First-principles data

Na₅Cr₂F₁₃ (C2/m, monoclinic) by PBE+U => unit-cell volume 506.4 Å³, number of atoms in the cell 40, volume per atom 12.66 Å³